Calculated properties

According to DFT (PBEsol), W₄TaMo₃ [Pm] has a volume of the unit cell of 128.2 Å³, a number of formula units Z of 1 and a volume per atom of 16.02 Å³.
According to r2SCAN meta-GGA, cesium zinc borate fluoride (CsZn₂(BO₃)F₂) [R32] has a unit cell volume (hexagonal axes) of 473.3 Å³, a number of formula units Z of 3 and a volume per atom of 17.53 Å³.
At the r2SCAN+U level, Mn₃O₄F [Cmcm] shows a volume of the conventional unit cell of 383.0 Å³ and a number of formula units Z of 4.
According to r2SCAN meta-GGA, CaIrCuSi2 [I-4m2] has a unit-cell volume of 164.1 Å³, a number of formula units Z of 2 and a volume per atom of 16.41 Å³.